manganese sulfate in Cmcm, orthorhombic by vdW-DF2 -> spin moment of Mn 4.15 μB [observed: ordered moment = 4.8 μB (orthorhombic, for Mn, 4.2 K)]
Mn3Ta2O8 in I41/a by HSEsol -> spin moment of Mn 4.24 μB